DFT results

Formula, Functional, Unit cell volume (Z = 1) [Å³]
AlB2-type CrB2, DFT-PBEsol, 22.16